Simulation summary

DFT (r2SCAN) predicts that GeMn3Zr2 [P63/mmc, No. 194] has a total magnetic moment per formula unit of 0.00 μ_B.
r2SCAN+rVV10 predicts that Mo2N3 [P-3m1, No. 164] has a net moment of 0.00 μB/formula unit.
r2SCAN+rVV10 gives AgCdCuSe4Si [Pc, No. 7] a total magnetic moment per formula unit of 0.00 μ_B.
DFT (PBEsol) predicts that Fe6GeIn [P4/mmm, No. 123] (remark: another spin order may be lower) has a total magnetic moment of 13.46 μB/formula unit.
r2SCAN+rVV10 predicts that BCu5O3Se [P1, No. 1] has a total spin moment of 0.00 μB/formula unit.
DFT (r2SCAN) predicts that LiCl (lithium chloride) [P63mc, No. 186] has a magnetic moment of 0.00 μB/formula unit.
r2SCAN+rVV10 predicts that In2ZrBr3Cl3 [P1] has a total magnetization of 0.00 μB per formula unit.
DFT (r2SCAN) predicts that Ce4Y11S22 [C2/m] has a total magnetic moment per formula unit of 0.00 μ_B.
DFT (r2SCAN) predicts that GdPtBe [Pnma] (remark: the magnetic order is undecided) has a total magnetic moment per formula unit of 7.4 μB.
r2SCAN+U gives Fe5O9Pb2 [Cm, No. 8] a net magnetic moment of 0.00 μB per formula unit.
DFT (r2SCAN) predicts that MnFe3Co [Cmmm] (remark: another spin order may be lower) has a total magnetic moment per formula unit of 13.44 μB.
LAK gives CrF2 (chromium difluoride) [P21/c, No. 14] a magnetic moment of 4.00 μB per formula unit.
r2SCANh predicts that AcN (actinium mononitride) [P63mc, No. 186] has a magnetic moment per formula unit of 0.00 μB.
DFT (PBEsol) predicts that SrCo2P2 [I4/mmm] (remark: the magnetic order is undecided) has a magnetic moment of 0.00 μB per formula unit.
r2SCAN+rVV10 predicts that K2B4O7 (dipotassium tetraborate) [P-1, No. 2] has a total spin moment of 0.00 μB/formula unit.
DFT (r2SCAN) predicts that CaAl [Cmcm] has a magnetic moment of 0.00 μB/formula unit.
DFT (LDA) predicts that Co2Cr3GeN [Fd-3m, No. 227] (remark: the magnetic order is undecided) has a net magnetic moment of 0.00 μB per formula unit.
HSEsol predicts that GeSSe2 [Pna21, No. 33] has a total magnetic moment per formula unit of 0.00 μ_B.
r2SCAN+rVV10 gives Ca3PbS4 [I4/mmm, No. 139] a total spin moment of 0.00 μB/formula unit.
DFT (r2SCAN) predicts that Ba3SrAl8 [Pmm2] has a net moment of 0.00 μB/formula unit.
DFT (PBE) gives half-Heusler BiGdPt (remark: other calculations of this phase find no net moment) a total spin moment of 7.00 μB/formula unit.
DFT (PBE) predicts that Se4TiZr [P4/mmm, No. 123] (remark: another spin order may be lower) has a total magnetic moment per formula unit of 0.57 μB.
DFT (r2SCAN) gives double perovskite GdIrO6Sr2 a total spin moment of 5.0 μB/formula unit.
rev-vdW-DF2 gives CrPI [P-6m2] (remark: another spin order may be lower) a magnetic moment of 2.43 μB per formula unit.
hybrid DFT (HSE06) predicts that CuAl2-type iron digermanide (remark: other calculations of this phase find no net moment) has a total magnetic moment per formula unit of 1.99 μB.
DFT (PBEsol) predicts that Fe3Co3Ni [Fmm2] (remark: another spin order may be lower) has a total spin moment per formula unit of 13.27 μB.
hybrid DFT (HSE06) predicts that CsPbF3 (cesium lead trifluoride) [R-3, No. 148] has a total magnetic moment of 0.00 μB/formula unit.
DFT (r2SCAN) predicts that Ca3Ru [R-3m, No. 166] (remark: the magnetic order is undecided) has a total magnetization of 0.18 μB per formula unit.
AK13 gives RbErS2 [R-3m] (remark: other calculations of this phase find no net moment) a magnetic moment of 3.0 μB per formula unit.
DFT (r2SCAN) predicts that GeO6V2 [Pnnm, No. 58] has a net moment of 0.00 μB/formula unit.
DFT (r2SCAN) gives Ag2GeSe2Te [Cmc21, No. 36] a total spin moment per formula unit of 0.00 μB.
DFT (r2SCAN) predicts that AlEu2NaP3 [C2/m, No. 12] has a total spin moment per formula unit of 13.9 μB.